DFT results

1. rubidium bismuth titanium oxide RbBiTi₂O₆ (space group #15): r2SCAN convex hull distance ΔE_hull 74 meV/atom, crystal binding energy relative to isolated atoms 5.52 eV/atom, volumetric mass density 4.57 g cm⁻³, DFT+SOC formation energy -2.535 eV/atom
2. TaNiTe2 (space group P3m1): r2SCAN+rVV10 Ta-projected spin moment magnitude from a calculation with spin-orbit coupling 0.26 Bohr magnetons, total spin moment (SOC included) 0.59 μB per formula unit
3. BaHgS2 (space group Pmc21): r2SCAN+rVV10 volumetric mass density 6.01 g cm⁻³, energy above the convex hull of competing phases -24 meV/atom, crystal binding energy relative to isolated atoms 3.68 eV/atom [experimental value: density = 5.92 g/cm³ (measured density)]
4. TiPO₄ (space group #15): r2SCAN+U mean net atomic charge of Ti from Bader analysis 2.15 e, mean net atomic charge of P from Bader analysis 3.91 e, mean net atomic charge of O from Bader analysis -1.51 e
5. Pb (space group Fm-3m): r2SCAN calculated band-gap energy (incl. SOC) 0.00 eV [experimental value: band gap = 0 eV (a metal, no gap)]
6. LuHCl (space group R-3m): r2SCAN+rVV10 EFG asymmetry parameter η at the Cl site 0.00, abs(CQ) for Cl 0.357 MHz, Cl NQR frequency ν_NQR (highest line) 0.179 MHz
7. calcium aluminum oxide Ca₄Al₆O₁₃ (space group #217): r2SCAN high-frequency dielectric constant 2.60, ionic dielectric constant 3.76, refractive index 1.61, birefringence δ 0.000, sub-bandgap reflectance 0.055, electronic polarizability 28.2 Å³ per formula unit
8. Mn-Ru-Pd-Al compound MnRuPdAl (space group #216): r2SCAN D(EF) 0.54 per eV per atom
9. C₆H₈N₂O₂ (space group #14): LDA (remark: doubtful: it relaxed to a cell whose proportions differ from the given one's by over 8%) electron effective mass m* 2.72 m₀
10. F4̄3m CdSe (110) covered by F4̄3m ZnTe (110): r2SCAN+rVV10 with HSE06 band edges valence-band offset (film minus the substrate) 0.82 eV, conduction-band offset (film minus the substrate) 1.47 eV [experimental value: the interface of ZnTe with CdSe: valence band offset = 0.7 eV (ZnTe's edge is the higher, derived from conduction offset and gaps), conduction band offset = 1.35 eV (ZnTe's edge is the higher, film)]
11. La₃Y₃Bi₃Te₂Se (space group #8), at 1 gigapascals: r2SCAN+SOC DOS within ~0.4 eV of EF 0.464 states/eV per atom
12. Sc-Mg-Zn compound Sc₄MgZn₃ (space group #123): r2SCAN R(450 nm) 48 %, R(550 nm) 52 %, R(633 nm) 55 %, R(650 nm) 56 %
13. niobium selenide Nb₅Se₄ (space group #87): r2SCAN mean net atomic charge of Nb from Bader analysis 0.85 e, mean net atomic charge of Se from Bader analysis -1.07 e
14. Zr-Be-Hg compound ZrBeHg (space group #63): r2SCAN mean Bader basin volume V_Bader of Zr 15.8 Å3, mean Bader basin volume V_Bader of Be 7.3 Å3, mean Bader basin volume V_Bader of Hg 25.1 Å3
15. Ba3SrY2Sb2O12 (space group R3): r2SCAN frequency of the strongest IR mode 614 1/cm, maximum IR mode intensity 3544 km/mol, combined IR intensity of all vibrational modes 16505 km/mol, highest polar longitudinal optical phonon frequency 756 1/cm
16. Fm3̄m CaS (100) on an I4/mcm SrS₂ (112) substrate: r2SCAN+rVV10 interface separation energy 0.544 J/m^2, closest atomic contact across the interface 2.83 Å, interface dipole -0.267 eV